Formula; Symmetry; Method; Constringence from HSE06 hybrid-functional bands; Independent-particle optical dielectric constant from the HSE06 band structure; HSE06 absorption coefficient at 193 nm [per μm]
Cs2CrH5; P4/mmm; HSE06 with independent particles; 20.5; 2.93; 41.22